{"formula": "Pr3NbO4Br6", "sg": "P63/m", "case": "(10-10) surface", "xc": "band alignment in G0W0 (on r²SCAN's bands)", "remark": "4f levels left out", "E_vac − E_VBM at the G0W0 level [eV]": 9.32, "E_vac − E_CBM (G0W0, most stable face) [eV]": 4.78}